Calculated properties

[hybrid DFT (HSE06)] HfZrCr4 (F-43m): density of electronic states g(E) within roughly 0.4 eV on either side of the Fermi level = 0.501 states/eV per atom
[DFT (r2SCAN)] Ba2Mg4Ni2ZnCd (P4mm, No. 99) (remark: doubtful): density of electronic states g(E) within roughly 0.4 eV on either side of the Fermi level = 0.638 states/eV per atom
[DFT-PBEsol] V3Mn2Al2 (R-3m, No. 166), neutral Mn on the Al site, supercell of 28 atoms: density of electronic states g(E) within roughly 0.4 eV on either side of the Fermi level = 0.812 states/eV per atom, spin polarisation of the electronic states near the Fermi level = -8.77 %, net magnetic moment of the simulation cell (spin only) = 1.408 μB, maximum spin magnetic moment on a single atom = 0.963 μB
[DFT (LDA)] VWMo2Si8 (Cmm2, No. 35): density of electronic states g(E) within roughly 0.4 eV on either side of the Fermi level = 0.269 states/eV per atom
[DFT (r2SCAN)] V3Si5C8 (P3m1, No. 156): density of electronic states g(E) within roughly 0.4 eV on either side of the Fermi level = 0.317 states/eV per atom, spin polarisation of the electronic states near the Fermi level = 63.54 %, maximum spin magnetic moment on a single atom = 0.999 μB
[DFT (r2SCAN)] Ti3NbAlCo (Amm2, No. 38): density of electronic states g(E) within roughly 0.4 eV on either side of the Fermi level = 0.938 states/eV per atom, spin polarisation of the electronic states near the Fermi level = 7.34 %, maximum spin magnetic moment on a single atom = 1.691 μB
[DFT (r2SCAN)] Au4InBiSb2 (I4/mmm, No. 139), neutral In on the Bi site, supercell of 32 atoms: density of electronic states g(E) within roughly 0.4 eV on either side of the Fermi level = 0.443 states/eV per atom
[HSE12] Ba2GaSn6 (Fm-3m, No. 225): density of electronic states g(E) within roughly 0.4 eV on either side of the Fermi level = 0.370 states/eV per atom
[DFT-PBEsol] Ni7Si (Fm-3m, No. 225), substitutional Al impurity at the Si site, 1/4 substitution: density of electronic states g(E) within roughly 0.4 eV on either side of the Fermi level = 1.291 states/eV per atom, net magnetic moment of the simulation cell (spin only) = 9.696 μB, maximum spin magnetic moment on a single atom = 0.499 μB
[hybrid DFT (HSE06)] RuH (Fm-3m, No. 225), substitutional Fe impurity at the Ru site, 1/16 substitution: density of electronic states g(E) within roughly 0.4 eV on either side of the Fermi level = 0.414 states/eV per atom, spin polarisation of the electronic states near the Fermi level = -8.73 %, net magnetic moment of the simulation cell (spin only) = 2.422 μB, maximum spin magnetic moment on a single atom = 3.395 μB
[DFT (r2SCAN)] Nb2Fe3Co (P63/mmc), Cu substituting for Fe, 1 in 18: density of electronic states g(E) within roughly 0.4 eV on either side of the Fermi level = 1.044 states/eV per atom, spin polarisation of the electronic states near the Fermi level = 9.29 %, net magnetic moment of the simulation cell (spin only) = 49.33 μB, maximum spin magnetic moment on a single atom = 2.643 μB
[GAM] Ti6Ni7 (R-3m), neutral Ti vacancy (15-fold site), 52-atom cell: density of electronic states g(E) within roughly 0.4 eV on either side of the Fermi level = 1.186 states/eV per atom
[revTPSS] Zr2In (P63/mmc): density of electronic states g(E) within roughly 0.4 eV on either side of the Fermi level = 1.049 states/eV per atom
[BEEF-vdW] Ca3MgCuAg (I4/mmm, No. 139): density of electronic states g(E) within roughly 0.4 eV on either side of the Fermi level = 0.757 states/eV per atom, mixing enthalpy with respect to P4/mmm Ca3MgAg2 and P4/mmm Ca3MgCu2 = 7.025 meV atom⁻¹
[MS-B86bl] TaN (P-62m, No. 189), substitutional Ag impurity at the Ta site (3-fold site), 5.56% Ag doping: density of electronic states g(E) within roughly 0.4 eV on either side of the Fermi level = 0.198 states/eV per atom
[DFT-PBEsol] Ti10Mn8FeRu (I4/mmm, No. 139): density of electronic states g(E) within roughly 0.4 eV on either side of the Fermi level = 1.010 states/eV per atom
[HISS] Sc2PdAu (P4/mmm, No. 123), neutral Pd monovacancy, supercell of 32 atoms: density of electronic states g(E) within roughly 0.4 eV on either side of the Fermi level = 0.497 states/eV per atom
[DFT (LDA)] V6AlSn (Pm-3, No. 200) (remark: doubtful: the average over energy may be far from the value at the Fermi level itself, and can even change the other way): density of electronic states g(E) within roughly 0.4 eV on either side of the Fermi level = 1.442 states/eV per atom
[mBEEF] TiAu2 (I4/mmm): density of electronic states g(E) within roughly 0.4 eV on either side of the Fermi level = 0.516 states/eV per atom, spin polarisation of the electronic states near the Fermi level = 45.31 %, maximum spin magnetic moment on a single atom = 0.445 μB
[DFT (r2SCAN)] Mg3ZnGe8 (R-3m, No. 166): density of electronic states g(E) within roughly 0.4 eV on either side of the Fermi level = 0.203 states/eV per atom
[mBEEF] Sn4S5Te3 (P3m1, No. 156), neutral S self-interstitial, supercell of 36 atoms: density of electronic states g(E) within roughly 0.4 eV on either side of the Fermi level = 0.223 states/eV per atom
[DFT-PBEsol] In6N3PAs2 (P31m, No. 157), at a pressure of 6 GPa: density of electronic states g(E) within roughly 0.4 eV on either side of the Fermi level = 0.150 states/eV per atom
[HSE12] Mg2CdIr9 (Imm2): density of electronic states g(E) within roughly 0.4 eV on either side of the Fermi level = 0.337 states/eV per atom, mixing enthalpy with respect to Imm2 MgIr3 and Imm2 CdIr3 = -8.311 meV atom⁻¹
[DFT (r2SCAN)] Mg2Pt4AlSi3 (P-4m2, No. 115), neutral Si on the Mg site, supercell of 40 atoms: density of electronic states g(E) within roughly 0.4 eV on either side of the Fermi level = 0.377 states/eV per atom
[DFT (r2SCAN)] ZrP (R3m), S substituting for P (site 2 of 2), 1 in 14: density of electronic states g(E) within roughly 0.4 eV on either side of the Fermi level = 0.309 states/eV per atom
[r²SCAN+SOC] Mo2RuRh3Si2 (I4mm, No. 107): density of electronic states g(E) within roughly 0.4 eV on either side of the Fermi level = 0.475 states/eV per atom
[WC] CaAg2Se4 (I41/a, No. 88): density of electronic states g(E) within roughly 0.4 eV on either side of the Fermi level = 0.394 states/eV per atom
[hybrid DFT (HSE06)] Pd7B3 (P63mc, No. 186), neutral Pd monovacancy (site 3 of 3), supercell of 40 atoms: density of electronic states g(E) within roughly 0.4 eV on either side of the Fermi level = 0.264 states/eV per atom
[hybrid DFT (HSE06)] Al3P2As (C2/m), C2/m order: density of electronic states g(E) within roughly 0.4 eV on either side of the Fermi level = 0.246 states/eV per atom
[DFT-PBEsol] Ba4Zr3Se10 (I4/mmm), on the lattice of Ba4Zr3S10: density of electronic states g(E) within roughly 0.4 eV on either side of the Fermi level = 0.159 states/eV per atom
[DFT (r2SCAN)] ZrTa2AlC2 (P63/mmc), neutral Zr-on-Al antisite, 48-atom cell (remark: doubtful: the average over energy may be far from the value at the Fermi level itself, and can even change the other way): density of electronic states g(E) within roughly 0.4 eV on either side of the Fermi level = 0.305 states/eV per atom
[r²SCAN+SOC] MgSc3Pt2 (Pmc21, No. 26), substitutional Hf impurity at the Sc site (site 1 of 3), 1/12 substitution: density of electronic states g(E) within roughly 0.4 eV on either side of the Fermi level = 0.716 states/eV per atom